According to PBEsol+DMFT, the NbFeGe2(1 0 0) surface [No. 129] (7.2 Å film) has a γ of 39.808 mJ/(mol K²).

According to r2SCAN, CuPdCa4 [No. 15] has an energy above hull (E_hull) of 58 meV atom⁻¹, a cohesive energy of 2.98 eV/atom, a density of states at the Fermi level of 0.55 per eV per atom, a band value of the electronic specific heat coefficient of 7.80 mJ/(mol K²) and a crystal density of 3.14 g/cm3.

At the PBEsol, harmonic, at constant volume level, ZnMg13Ge14Sb27P [No. 1] (element: P) shows a constant-volume heat capacity at 298 K (PBEsol, harmonic approximation) of 1322 J/(mol K).

According to r2SCAN+rVV10, Mn3MgSe4 [No. 31] has a CV at 50 K of 68.0 J/(mol K), a CV at 100 K of 128.0 J/(mol K), a CV at 200 K of 174.4 J/(mol K), a CV at 298 K of 187.2 J/(mol K), a CV at 600 K of 196.8 J/(mol K) and a CV at 1000 K of 198.4 J/(mol K).

According to r2SCAN, harmonic, Ni5Ge3 [C2/c] has a vib. entropy (298 K, r2SCAN) of 255.2 J/(mol K), an ω_max(Γ) (r2SCAN, no LO-TO splitting) of 315 1/cm, a largest imaginary phonon frequency (r2SCAN, given as negative, 0 if none) of 0 1/cm, a lowest Γ-point optical phonon frequency (r2SCAN, negative if imaginary) of 30 1/cm, an average phonon frequency (r2SCAN) of 179 1/cm and a vibrational zero-point energy at the r²SCAN level of 33.4 meV atom⁻¹.

At the r2SCAN level, Mg2EuLi2Ge2 [No. 166] shows an energy above hull (E_hull) of 5 meV atom⁻¹, a cohesive energy of 2.86 eV/atom, a density of states at the Fermi level of 0.19 per eV per atom, a band value of the electronic specific heat coefficient of 3.22 mJ/(mol K²) and a crystal density of 4.14 g/cm3.

At the r2SCAN+rVV10 level, ordered Hg0.5Cd0.5Te [No. 8] shows a phonon entropy at 50 K of 27.8 J/(mol K), a phonon entropy at 100 K of 52.8 J/(mol K), a phonon entropy at 200 K of 84.0 J/(mol K), a phonon entropy at 298 K of 103.4 J/(mol K), a phonon entropy at 600 K of 137.8 J/(mol K) and a phonon entropy at 1000 K of 163.2 J/(mol K).

According to r2SCAN, Ag2RhCa8 [No. 12] has an energy above hull (E_hull) of 57 meV atom⁻¹, a cohesive energy of 2.72 eV/atom, a density of states at the Fermi level of 0.76 per eV per atom, a band value of the electronic specific heat coefficient of 19.6 mJ/(mol K²) and a crystal density of 2.86 g/cm3.

According to PBEsol+DMFT, InNi6Sb [No. 187] has a γ of 16.016 mJ/(mol K²).

According to r2SCAN, hafnium dioxide (HfO2) [No. 61] has a phonon entropy at 50 K of 3.3 J/(mol K), a phonon entropy at 100 K of 13.2 J/(mol K), a phonon entropy at 200 K of 36.0 J/(mol K), a phonon entropy at 298 K of 56.4 J/(mol K), a phonon entropy at 600 K of 100.8 J/(mol K) and a phonon entropy at 1000 K of 137.1 J/(mol K). Experiment gives HfO2 (monoclinic, P21/c) a standard entropy of 59.4 J/(mol K) (298 K).

According to PBEsol+DMFT, the NbTa2Ge2(1 0 0) surface [No. 127] (6.8 Å film) has a γ of 15.145 mJ/(mol K²).

According to r2SCAN, RuMnTi2 [No. 123] has an energy above hull (E_hull) of 15 meV atom⁻¹, a cohesive energy of 5.20 eV/atom, a density of states at the Fermi level of 0.59 per eV per atom, a band value of the electronic specific heat coefficient of 5.60 mJ/(mol K²) and a crystal density of 7.46 g/cm3.

At the PBEsol+DMFT level, WNbSe4 [No. 6] shows a γ of 7.116 mJ/(mol K²).

At the PBEsol+DMFT level, Ta4TiNbFe2 [P4/mmm] shows a γ of 22.536 mJ/(mol K²).

At the r2SCAN level, Pd3MgCa2 [No. 166] shows an energy above hull (E_hull) of 0.0 meV atom⁻¹, a cohesive energy of 3.72 eV/atom, a density of states at the Fermi level of 0.32 per eV per atom, a band value of the electronic specific heat coefficient of 4.44 mJ/(mol K²) and a crystal density of 5.96 g/cm3.

At the r2SCAN, harmonic level, Al2Si2O7 [No. 15] shows a high-to-low edge ratio of the lowest-lying vibrational band gap at the r2SCAN level (1 if no gap opens) of 1.06, a vibrational zero-point energy at the r²SCAN level of 100.2 meV atom⁻¹ and a vib. entropy (298 K, r2SCAN) of 132 J/(mol K). As measured, Al2Si2O7 (phase not stated) has a standard entropy of 32.612 cal/(mol K) (298 K).